Calculated properties

Crystal	Space group	System	Theory	Result	measured
LaScGe	I4/mmm	-	r²SCAN+rVV10	ρ$_{calc}$ 5.51 g/cc; E$_{hull}$ (compound itself excluded from the hull) -37 meV per atom; cohesion energy 5.01 eV/atom; D(E$_{F}$) 0.51 per eV per atom	-
half-Heusler ZrCoSb	F-43m	-	r2SCAN	ρ$_{calc}$ 8.09 g/cc; E$_{hull}$ (compound itself excluded from the hull) -222 meV per atom; cohesion energy 5.09 eV/atom	-
Li2CdZnF6	R-3	-	r2SCAN	ρ$_{calc}$ 4.38 g/cc; cohesion energy 3.84 eV/atom	-
triclinic CdHg$_{2}$O$_{6}$Se	P$\bar{1}$, #2	-	r2SCAN	ρ$_{calc}$ 7.35 g/cc; E$_{hull}$ (compound itself excluded from the hull) -26 meV per atom; cohesion energy 2.94 eV/atom	-
tetragonal Li$_{2}$PtSb$_{2}$Zr	P$\bar{4}$m2, #115	-	r²SCAN+rVV10	ρ$_{calc}$ 7.14 g/cc; cohesion energy 4.20 eV/atom; D(E$_{F}$) 0.09 per eV per atom	-
tetragonal As$_{2}$Co$_{3}$Mn$_{5}$	P4$_{2}$/mmc, #131	-	r2SCAN	ρ$_{calc}$ 7.35 g/cc; cohesion energy 3.87 eV/atom; D(E$_{F}$) 0.24 per eV per atom	-
rhombohedral K$_{3}$Mn$_{2}$O$_{8}$	R$\bar{3}$m, #166	-	r2SCAN	ρ$_{calc}$ 2.95 g/cc; cohesion energy 4.17 eV/atom; D(E$_{F}$) 0.49 per eV per atom	-
BaRuO5	R32	-	r²SCAN+rVV10	ρ$_{calc}$ 5.31 g/cc; cohesion energy 4.78 eV/atom	-
rhombohedral LiSbO$_{3}$ (lithium antimonate)	R3c, #161	-	r2SCAN	ρ$_{calc}$ 5.74 g/cc; E$_{hull}$ (compound itself excluded from the hull) 20 meV per atom; cohesion energy 4.36 eV/atom	-
tetragonal AgKSe	P4/nmm, #129	-	r²SCAN+rVV10	ρ$_{calc}$ 4.93 g/cc; E$_{hull}$ (compound itself excluded from the hull) 8 meV per atom; cohesion energy 3.06 eV/atom	density 4.84 g/cm³ (PbFCl type, X-ray density, X-ray diffraction)
wurtzite aluminum antimonide	P6$_{3}$mc, #186	-	PBEsol	ρ$_{calc}$ 4.211 g/cc; average distance from each atom to its closest neighbor 2.668 angstrom; lattice parameter a 4.349 angstrom; length of lattice vector c 7.162 angstrom; average distance from the Sb site to its 4 nearest neighbors 2.671 angstrom	AlSb (zincblende, F-43m): density 4.3 g/cm³ (300 K)
tetragonal AlGdK$_{2}$Te$_{4}$	I$\bar{4}$2m, #121	-	r2SCAN	ρ$_{calc}$ 4.59 g/cc; E$_{hull}$ (compound itself excluded from the hull) 110 meV per atom; cohesion energy 3.50 eV/atom	-
monoclinic BaS$_{2}$Sn	P2$_{1}$/c, #14	-	r²SCAN+rVV10	ρ$_{calc}$ 4.61 g/cc; E$_{hull}$ (compound itself excluded from the hull) -15 meV per atom; cohesion energy 4.49 eV/atom	density 4.6298 g/cm³ (monoclinic, from X-ray cell)
orthorhombic Br$_{2}$N$_{8}$Rb$_{4}$	Amm2, #38	-	r²SCAN+rVV10	ρ$_{calc}$ 3.34 g/cc; E$_{hull}$ (compound itself excluded from the hull) 79 meV per atom; cohesion energy 3.83 eV/atom	-
BaPH	R3m	-	r2SCAN	ρ$_{calc}$ 3.76 g/cc; E$_{hull}$ (compound itself excluded from the hull) -70 meV per atom; cohesion energy 3.50 eV/atom	-
TiBe	Pm-3m	-	PBE	ρ$_{calc}$ 3.75 g/cc; cohesion energy 4.65 eV/atom; D(E$_{F}$) 0.24 per eV per atom	-
pyrite cobalt disulfide	-	-	PBE	ρ$_{calc}$ 4.89 g/cc; E$_{hull}$ (compound itself excluded from the hull) 17 meV per atom; cohesion energy 4.08 eV/atom; D(E$_{F}$) 0.34 per eV per atom	density 4.811 g/cm³ (pyrite type, X-ray density)
tetragonal CoKO$_{2}$	P4/nmm, #129	-	r2SCAN	ρ$_{calc}$ 3.81 g/cc; E$_{hull}$ (compound itself excluded from the hull) -12 meV per atom; cohesion energy 4.28 eV/atom	density 3.65 g/cm³ (tetragonal, powder, directly measured, not X-ray density)
Ba3RhAs	P3m1	-	r2SCAN	ρ$_{calc}$ 5.46 g/cc; E$_{hull}$ (compound itself excluded from the hull) 71 meV per atom; cohesion energy 3.60 eV/atom	-
Ca2AlVO5	Cm	-	r²SCAN+U	ρ$_{calc}$ 3.67 g/cc; E$_{hull}$ (compound itself excluded from the hull) -11 meV per atom	-
monoclinic O$_{21}$P$_{6}$SiTh$_{2}$	P2$_{1}$, #4	-	r2SCAN	ρ$_{calc}$ 4.08 g/cc; E$_{hull}$ (compound itself excluded from the hull) 27 meV per atom; cohesion energy 6.02 eV/atom	-
KNbF6	P-31c	-	r2SCAN	ρ$_{calc}$ 2.70 g/cc; cohesion energy 4.96 eV/atom	-
RbI2	P-1	-	r2SCAN	ρ$_{calc}$ 3.88 g/cc; E$_{hull}$ (compound itself excluded from the hull) 46 meV per atom; cohesion energy 2.22 eV/atom	-
LaIr4B	P6/mmm	no spin	r2SCAN	ρ$_{calc}$ 15.95 g/cc; cohesion energy 6.97 eV/atom; D(E$_{F}$) 0.63 per eV per atom	-